Simulation summary

1. cesium rubidium indium phosphide Cs2RbInP2 (space group Ibam), point defect Ba_Rb, in the growth limit that most favours this defect: r2SCAN+rVV10 with HSE06 band edges formation energy at the VBM for charge state +1 -0.45 eV, formation energy at the VBM for charge state 0 1.09 eV
2. calcium actinium silver telluride CaAcAgTe3 (space group P21/m), point defect V_Ac, in the growth limit that most favours this defect: r2SCAN+rVV10 with HSE06 band edges (remark: further charges may be stable) formation energy at the VBM for charge state +1 2.54 eV, formation energy at the VBM for charge state 0 3.30 eV, formation energy at the VBM for charge state -1 3.48 eV, formation energy at the VBM for charge state -3 4.15 eV
3. Al7BN8 (space group Cm), Cr on Al's site, site 4b at 0.34 0.24 0.17, in the growth that favours it most: r2SCAN with HSE06 band edges formation energy at the VBM for charge state +3 -3.38 eV, formation energy at the VBM for charge state +2 -2.62 eV, formation energy at the VBM for charge state 0 1.46 eV, formation energy at the VBM for charge state -1 5.08 eV, formation energy at the VBM for charge state -2 9.66 eV
4. 4H-silicon carbide (space group P63mc), point defect Ba_C, 2b site (1/3, 2/3, 0.44), under the growth conditions most favorable for the defect: r2SCAN with HSE06 band edges (remark: further charges may be stable) formation energy at the VBM for charge state -2 19.14 eV
5. Fe2TiSi (space group Fm-3m), Ge on Si's site, in the growth that favours it most: r2SCAN with HSE06 band edges formation energy at the VBM for charge state 0 0.39 eV
6. Cd3Te2Se (space group Cc), point defect V_Cd, 4a (0.02, 0.42, 0.02), allowed μ_i giving the lowest defect ΔH_f: r2SCAN+rVV10 with HSE06 band edges formation energy at the VBM for charge state +2 1.70 eV, formation energy at the VBM for charge state +1 2.67 eV, formation energy at the VBM for charge state 0 1.95 eV, formation energy at the VBM for charge state -1 2.10 eV, formation energy at the VBM for charge state -2 2.93 eV
7. ZnAlPSe (space group R3m), point defect F_Se, in the growth limit that most favours this defect: r2SCAN with HSE06 band edges formation energy at the VBM for charge state +1 0.20 eV, formation energy at the VBM for charge state 0 2.55 eV, formation energy at the VBM for charge state -1 4.19 eV, formation energy at the VBM for charge state -2 7.30 eV, formation energy at the VBM for charge state -3 10.56 eV
8. strontium calcium silicide SrCaSi (space group Pnma), point defect V_Si, in the growth limit that most favours this defect: r2SCAN with HSE06 band edges (remark: further charges may be stable) formation energy at the VBM for charge state +4 0.41 eV, formation energy at the VBM for charge state +3 -0.16 eV, formation energy at the VBM for charge state +2 -0.44 eV, formation energy at the VBM for charge state +1 0.24 eV